At the r2SCAN+SOC level, Ag2CuSiTe4 (I-42m, no. 121) (+3% strain applied along the [001] axis) shows a density of states within about 0.2 eV of the Fermi level of 0.425 states/eV per atom, an energy relative to the unstrained cell of 2.582 meV/atom and a uniaxial stress, positive in tension of 1.022 GPa.

At the HSE level, KLuIn2Br6 (R3, no. 146) shows a bulk modulus of 12 GPa.

At the r²SCAN level, AlAs3O9 (Cc, no. 9) shows a refractive indices for light polarised (at θ = 25° from z and φ = 0° from x) of 1.714, a refractive indices for light polarised (along b) of 1.726 and a refractive indices for light polarised (at θ = 65° from z and φ = 180° from x) of 1.733.

At the r²SCAN level, the O_i defect in β-silicon nitride shows a metastable transition level above valence band (0/-1) of 1.73 eV.

At the r²SCAN level, KNaCaSn (F-43m, no. 216) shows an energy above hull of 41 meV/atom, a cohesive energy of 2.18 eV/atom, a density of 2.99 g/cm³ and a formation energy with spin-orbit coupling of -0.363 eV/atom.

According to r2SCAN+rVV10, Ga2CrS4 (P-1) (at 600 K) has a lattice thermal conductivity within one 100 nm grain (a) of 5.1 W/(m K), a lattice thermal conductivity within one 100 nm grain (b) of 4.0 W/(m K) and a lattice thermal conductivity within one 100 nm grain (c) of 0.57 W/(m K).

According to r²SCAN, PbInGaF6 (P312) has an energy above hull of 93 meV/atom, a cohesive energy of 3.97 eV/atom, a density of 5.09 g/cm³ and a formation energy with spin-orbit coupling of -2.444 eV/atom.

At the r²SCAN level, Y5AlS4 (I4/m, no. 87) shows a shear modulus of 53 GPa and a Young's modulus of 130 GPa.

Experiment gives PbMnTeO6 (kuranakhite, orthorhombic) a density of 6.72 g/cm³. According to r2SCAN+U, PbMnTeO6 (P312, no. 149) has an energy above hull of 0.0 meV/atom, a density of 6.57 g/cm³ and a formation energy with spin-orbit coupling of -1.479 eV/atom.

At the HSE level, CaPb2SnTeS3 (Pm) shows a volume of 27.9 Å³/atom.

At the r2SCAN+rVV10 level, manganese bismuth telluride (R-3m, no. 166) shows a mean linear thermal expansion (1000 K) of 15.0 ppm/K.

At the r2SCAN+rVV10 level, the NaF(100)/Li2Te(110) interface, fit 3 shows a work of separation of 0.278 J/m², a shortest distance across of 1.91 Å and an interface dipole of -1.79 eV.

At the LDA level, Sc2FeCo3 (R-3m, no. 166) (remark: doubtful) shows a transverse speed of sound in a polycrystal of 3.216 km/s and an elastic Debye temperature of 462.3 K.

According to r²SCAN, Hf5FeSb3 (P-62m) has a sizes of spin moments (with spin-orbit coupling, Fe) of 2.16 μB.

At the HSE06 + spin-orbit coupling level, the Ga0.75Al0.25P/Ga0.0625Al0.9375P heterojunction, strained to Al0.75Ga0.25P (001) shows an electron barrier from the first layer into the second of -0.400 eV, a hole barrier from the first layer into the second of 0.425 eV, a calculated first layer's gap of 2.214 eV and a calculated second layer's gap of 2.239 eV.

According to r2SCAN+rVV10, the NbB2(10-11)/CuPN2(100) interface (remark: this method failed a lab check: work of separation) has a work of separation of 2.33 J/m².